Calculated properties

quadruple perovskite CaCu3Mn4O12 [Im-3], at 300 kelvin
functional: r2SCAN+U
isotopically pure lattice thermal conductivity: 18 W/(m K)
isochoric heat capacity: 3.32 MJ/(m³ K)
heat capacity weighted anharmonic linewidth percent of frequency: 1.0
cubic forces at classical thermal displacements percent of harmonic: 15